Calculated properties

r2SCAN with HSE06 band edges run on CuPt-type InGaP2, Ga_i defect, Δμ at the growth limit of lowest defect ΔH_f (remark: further charges may be stable) finished: ΔE_f(q = +3) with the Fermi energy at the VBM = 1.26 eV, ΔE_f(q = +2) with the Fermi energy at the VBM = 1.65 eV, ΔE_f(q = +1) with the Fermi energy at the VBM = 2.23 eV, ΔE_f(q = 0) with the Fermi energy at the VBM = 3.71 eV
r2SCAN+rVV10 with HSE06 band edges run on rhombohedral Sb2Te3 [R-3m], interstitial Mo, in the growth that favours it most finished: ΔE_f(q = +2) with the Fermi energy at the VBM = 2.00 eV, ΔE_f(q = +1) with the Fermi energy at the VBM = 2.34 eV, ΔE_f(q = 0) with the Fermi energy at the VBM = 2.63 eV
r2SCAN with HSE06 band edges run on MoTeO6 [R-3], Mo_i defect, in equilibrium with the competing phases the host would decompose into (remark: further charges may be stable) finished: ΔE_f(q = +5) with the Fermi energy at the VBM = -8.96 eV
r2SCAN+rVV10 with HSE06 band edges run on GeSb2Te4 [R3m], Te_i defect, Δμ at the growth limit of lowest defect ΔH_f finished: ΔE_f(q = +2) with the Fermi energy at the VBM = 2.66 eV, ΔE_f(q = +1) with the Fermi energy at the VBM = 2.60 eV, ΔE_f(q = 0) with the Fermi energy at the VBM = 2.55 eV, ΔE_f(q = -2) with the Fermi energy at the VBM = 4.20 eV
r2SCAN+rVV10 with HSE06 band edges run on Janus SnSeS [P3m1], S on Sn's site, in the growth that favours it most (remark: further charges may be stable) finished: ΔE_f(q = 0) with the Fermi energy at the VBM = 1.52 eV
r2SCAN with HSE06 band edges run on CuAlSeS [I2_12_12_1], N_Se defect, Δμ at the growth limit of lowest defect ΔH_f (remark: further charges may be stable) finished: ΔE_f(q = 0) with the Fermi energy at the VBM = 2.22 eV, ΔE_f(q = -1) with the Fermi energy at the VBM = 2.81 eV
r2SCAN with HSE06 band edges run on orthorhombic CaZrO3, N_O defect, position 8d, fractional coordinates 0.2, 0.56, 0.7, growth limit with the lowest E_form for this defect finished: ΔE_f(q = +3) with the Fermi energy at the VBM = -3.15 eV, ΔE_f(q = +2) with the Fermi energy at the VBM = -1.59 eV, ΔE_f(q = 0) with the Fermi energy at the VBM = 2.26 eV, ΔE_f(q = -1) with the Fermi energy at the VBM = 4.46 eV
r2SCAN+rVV10 with HSE06 band edges run on Sr3GeO [Pnma], H_i defect, Δμ at the growth limit of lowest defect ΔH_f finished: ΔE_f(q = +1) with the Fermi energy at the VBM = 0.64 eV, ΔE_f(q = 0) with the Fermi energy at the VBM = 1.18 eV, ΔE_f(q = -1) with the Fermi energy at the VBM = 1.46 eV